Cd₂Rh₃Ni (R3̄m) was studied in r²SCAN, where its unit-cell volume (hexagonal axes, Z = 3) equals 279.0 Å³.

Within MACE-MPA-0 (machine-learned potential), CdNiCoGe (P4mm) is found to have a unit-cell volume of 55.06 Å³ and a number of atoms in the cell of 4.

Within PET-OMAD-S (machine-learned potential), ScAuIn5 (P4/mmm) is found to have a unit-cell volume (Z = 1) of 159.8 Å³ and a volume per atom of 22.82 Å³.

Within MACE-MPA-0 (machine-learned potential), AlCu₄Co₂ (Cm) is found to have a unit-cell volume of 167.2 Å³, a number of formula units Z of 2 and a volume per atom of 11.94 Å³.

MnNi2Sb (P63/mmc) was studied in PBEsol, where its unit-cell volume equals 112.5 Å³ and its number of atoms in the cell equals 8.

Cu8S5Se3 (P3m1) was studied in PBEsol, where its unit-cell volume equals 286.5 Å³, its number of atoms in the cell equals 16 and its volume per atom equals 17.90 Å³.

Fe₈Si₃O₁₆ (P1) was studied in r2SCAN+U, where its unit-cell volume equals 278.9 Å³ and its number of formula units Z equals 1.

Within MACE-MPA-0 (machine-learned potential), SbP₄TaO₁₀ (Pc) is found to have a unit-cell volume of 488.7 Å³, a number of formula units Z of 2 and a volume per atom of 15.27 Å³.

Within PBEsol, In2SbAs (P-6m2) is found to have a unit-cell volume of 301.2 Å³ and a number of formula units Z of 3.

PbGa₅Ba₅ (P6̄m2) was studied in r²SCAN, where its unit-cell volume (11 atoms) equals 345.1 Å³ and its volume per atom equals 31.37 Å³.

Nb₂LaInO₇ (I4̄m2) was studied in PBEsol, where its unit-cell volume equals 348.5 Å³ and its number of formula units Z equals 2.

Sn4GeSe5 (I4) was studied in r2SCAN+rVV10, where its unit-cell volume equals 524.2 Å³ and its number of formula units Z equals 2.